Within PBE+D3(BJ), arsenolamprite (arsenic) is found to have a volume of the conventional unit cell of 173.7 Å³, a number of atoms in the cell of 8 and a volume per atom of 21.71 Å³.
Within DFT-LDA, CaGaN in P4/nmm is found to have a volume of the conventional unit cell (6 atoms) of 91.12 Å³ and a volume per atom of 15.19 Å³.
Within DFT (PBEsol), AgTaNbSb3 in I2_12_12_1 is found to have a volume of the conventional unit cell of 489.0 Å³, a number of atoms in the cell of 24 and a volume per atom of 20.38 Å³.
GaAl4P4As in I-4 was studied in r2SCAN meta-GGA, where its volume of the conventional unit cell equals 417.8 Å³, its number of formula units Z equals 2 and its volume per atom equals 20.89 Å³.